Computed values

r2SCAN+rVV10 gives C11H16N2O3 [P-1] a formation energy of -0.29 eV per atom. r2SCAN+rVV10 predicts that La5RhIn2 [I4/mcm] has a formation energy of -0.54 eV per atom. optB88-vdW gives MgPt2Al [I4/mmm, No. 139] a formation energy of -0.98 eV per atom. HSE06+D3(BJ) gives GeZr4S3Se7 [P3m1, No. 156] a formation energy of -1.36 eV per atom. r2SCAN meta-GGA gives Au13Al5 [C2/m, No. 12] a formation energy of -0.23 eV per atom. vdW-DF3-opt1 gives V3Pd2 [I4/mmm, No. 139] a formation energy of -0.23 eV per atom. r2SCAN meta-GGA predicts that Sc4CuZn2Ga [R-3m] has a formation energy of -0.44 eV per atom. r2SCAN+rVV10 predicts that Hf3Sn [Cmcm, No. 63] has a formation energy of -0.28 eV per atom. r2SCAN meta-GGA gives AgBiO3 [R-3, No. 148] a formation energy of -0.66 eV per atom. r2SCAN meta-GGA predicts that Y2Ni4AlSi3 [P-4m2, No. 115] has a formation energy of -0.83 eV per atom. HSE06 hybrid DFT gives Y4Hf3Si3O18 [Cm] (remark: doubtful: it includes the strain energy of another functional's geometry) a formation energy of -3.35 eV per atom. revPBE+D3 gives α-VIr [Cmmm] a formation energy of -0.53 eV per atom.